Calculated properties

PBEsol+DMFT gives a (100) slab of Co<sub>3</sub>Si (thickness ≈ 8 Å, Rh substituted for the outermost Co) an electronic heat capacity coefficient γ of 15.208 mJ/(mol K²).
PBEsol+DMFT gives the tetragonal Ni<sub>4</sub>Zn (101) surface (I4/m, tetragonal) (d<sub>slab</sub> = 8.9 Å) an electronic heat capacity coefficient γ of 63.05 mJ/(mol K²).